Computed values

MgSe2 (Pnnm) | perturbation theory for the dielectric response (r²SCAN) | electronic dielectric constant used for the polaron calculation 6.37
GaAlN2 (R3m) | PBE | theoretical band gap Eg 2.4 eV
BaSn3O4 (Cm), with the lattice vectors of PbSn3O4 | rev-vdW-DF2 | avg. NN distance rNN 2.186 angstrom | mean bond length between the Ba site and its 4 nearest neighbours 2.545 angstrom
La6Ge2I5Br2 (C2/m) | r²SCAN+rVV10 | density ρ 5.31 g/cm^3 | decomposition energy ΔEd (compound minus competing phases) 23 meV per atom | E_coh 4.53 eV per atom | density of states at the Fermi level 0.34 per eV per atom
Sc2PtHgSn2 (P-4m2) | HSE06 | net spin moment 0.0 μ_B/atom
Na5LiS6 (Amm2), under biaxial strain of +1.6% in the (010) plane | HSE06@PBE | theoretical minimum direct energy gap 2.695 eV
Tl3Fe5O9 (C2) | r²SCAN, by a search for non-collinear orders | net magnetic moment (non-collinear calculation) 0.00 μB per formula unit
SnSi7 (P-43m), under biaxial strain of -0.5% in the (001) plane | PET-OMAD-S (machine-learned potential) | minimum optical phonon frequency ω_min at the Γ point (imaginary modes negative) 80.76 1/cm
dolomite CaMgC2O6 (R-3) | optB88-vdW | enthalpy of mixing ΔH_mix from the R-3c end members CaCO3 and MgCO3 -3.617 meV per atom
KC2N3 (Cmcm) | the Bethe-Salpeter equation (on r²SCAN's bands) | Eb^BSE (lowest singlet exciton) 1.477 eV | splitting between the lowest singlet and the lowest bright exciton 0.000 meV | total oscillator strength per unit volume of the lowest-energy bright exciton 6.65 per nm³ | f_osc (first bright exciton, optimal polarization) 19.9 per nm³ | singlet–triplet energy gap ΔEST 671.2 meV
cubic GaN, doped with 10^18.74 cm⁻³ Mg, grown at 1400 °C with anion share 1 | VASP (PBEsol with hybrid band edges) | acceptor level above the valence band maximum 0.127 eV
BiCdS2Cl (Pnma) | r2SCAN | net spin moment 0.0 μ_B/atom